Simulation summary

RbZnSb2 (P4/nmm) by r2SCAN+rVV10 => formation energy from the elements -0.3 eV per atom
ordered Mg₂Sn₀.₇₅Ge₀.₂₅ (Pm3̄m) by revPBE => formation energy from the elements -0.2 eV per atom
Swarts reagent (P2₁2₁2₁) by r2SCAN+rVV10 => net magnetic moment μ 0.0 μB per atom
CuPSe (C222₁) by HSE06 => calculated minimum vertical gap between the valence and conduction bands 1.11 eV